r²SCAN run on In8SiGe3O4 [C2] finished: volume of the unit cell = 692.7 Å³, number of atoms in the cell = 32
r²SCAN run on scandium zirconium nitride ScZr3N4 [Cmmm] finished: volume of the unit cell = 190.0 Å³, number of atoms in the cell = 16
r2SCAN+rVV10 run on thallium mercury neptunium iodide Tl2HgNpI6 [R3] finished: volume of the unit cell (hexagonal axes) = 1398 Å³, number of formula units Z = 3
GGA-PBE run on β-K2CO3 [C2/c] finished: volume of the unit cell = 397.0 Å³, number of atoms in the cell = 24
HSE06+D3 run on mercury hafnium chloride Hg3HfCl6 [C2/m] finished: volume of the unit cell = 525.8 Å³, number of formula units Z = 2
PBEsol+U run on CmCdO2 [P4/mmm] finished: volume of the unit cell (4 atoms) = 59.96 Å³
r²SCAN run on wurtzite CdO finished: volume of the unit cell = 64.99 Å³, number of atoms in the cell = 4, volume per atom = 16.25 Å³
PET-OMAD-S (machine-learned potential) run on cubic Laves phase Al2La [Fd-3m] finished: volume of the unit cell (Z = 8) = 517.2 Å³
GGA-PBE run on yttrium gallium nitride YGaN2 [P3m1] finished: volume of the unit cell = 60.85 Å³, number of formula units Z = 1
HSE06+D3(BJ) run on niobium sulfide NbS2 [R3m] finished: volume of the unit cell (hexagonal axes, Z = 6) = 318.6 Å³
r²SCAN run on lithium tungsten oxide LiWO3 [R3c] finished: volume of the unit cell (hexagonal axes, 30 atoms) = 311.4 Å³
r²SCAN run on Fe2Ni3Rh4 intermetallic [C2/m] finished: volume of the unit cell = 227.2 Å³, number of formula units Z = 2, volume per atom = 12.62 Å³
r²SCAN run on MoCrP4 [Cm] finished: volume of the unit cell = 163.6 Å³, number of formula units Z = 2
GGA-PBEsol run on MoCo8Ni intermetallic [P3m1] finished: volume of the unit cell (Z = 1) = 109.3 Å³, volume per atom = 10.93 Å³
HSE run on Pb2MgSbP [Cmc21] finished: volume of the unit cell (20 atoms) = 568.1 Å³, volume per atom = 28.41 Å³
r2SCAN+rVV10 run on KGeBr3 [R3c] finished: volume of the unit cell (hexagonal axes, 30 atoms) = 1015 Å³